Calculated properties

dirubidium molybdate (space group Fd-3m) by PET-OMAD-S (machine-learned potential) -> cell volume (56 atoms) 1082 Å³
Ti2ZnBaN4 (space group P6322) by r2SCAN meta-GGA -> cell volume 269.8 Å³, number of atoms in the cell 16
TaAg3SeTe3 (space group R3m) by PET-OMat-S (machine-learned potential) -> cell volume (hexagonal axes, Z = 3) 654.8 Å³
RuMnCa2O6 (space group P21/c) by r2SCAN meta-GGA -> cell volume 218.4 Å³, number of atoms in the cell 20
δ1-molybdenum mononitride by DFT (PBE) -> cell volume (Z = 1) 20.32 Å³
AgZnGaTe3 (space group P1) by PET-OMAD-S+D3(BJ) (machine-learned potential) -> cell volume 169.6 Å³, number of atoms in the cell 6, volume per atom 28.27 Å³
CdI2-type TiCl2 (space group P-3m1) by PBE+D3 -> cell volume (3 atoms) 57.45 Å³, volume per atom 19.15 Å³
NiKRb2F6 (space group I4/mmm) by r2SCAN+U -> cell volume 331.8 Å³, number of atoms in the cell 20, volume per atom 16.59 Å³